Formula; Symmetry; expt.; Functional; Result
Zr4Ag5; I4/mmm, #139; -; r2SCAN; "Zr-4d N(E_F) per eV per Zr atom 0.97; Ag-4d N(E_F) per eV per Ag atom 0.060"
Cs2BeZrSe4; Fddd; -; r2SCAN+rVV10; "magnitude of e²qQ/h at the Be site 0.097 MHz; max. NQR freq. (Be) 0.049 MHz; main component V_zz of the EFG tensor at Zr -5.29 ×10²¹ V/m²; quadrupole asymmetry parameter for zirconium 0.19; magnitude of e²qQ/h at the Zr site 22.5 MHz; max. NQR freq. (Zr) 6.71 MHz"
ZrPdZn; P-62m, #189; -; r2SCAN; "Zr-4d N(E_F) per eV per Zr atom 1.06; Pd-4d N(E_F) per eV per Pd atom 0.15; Zn-3d N(E_F) per eV per Zn atom 0.010"
Sc3S2; R-3m; -; r2SCAN+SOC; calculated E_gap 0.00 eV
Ta2Ir5RuGe4; I4/mmm, #139; -; LDA; DOS within ~0.4 eV of E_F 0.457 states/eV per atom
Hg3Te2Br2; I213; density 7.59 g/cm³ (cubic, calculated from X-ray cell); r2SCAN+rVV10; "density 7.70 g/cm³; formation energy with respect to competing phases -57 meV/atom; cohesive energy 1.87 eV atom⁻¹"
Zr5Ru4Ir; P4/mmm, #123; -; r2SCAN; electronic DOS at the Fermi energy 0.34 per eV per atom
Ca2Ag2BiSb; Pm, #6; -; r2SCAN+rVV10; "mean atoms-in-molecules (AIM) basin volume for Ca 14.5 Å³; mean atoms-in-molecules (AIM) basin volume for Ag 24.8 Å³; mean atoms-in-molecules (AIM) basin volume for Bi 40.9 Å³; mean atoms-in-molecules (AIM) basin volume for Sb 39.3 Å³"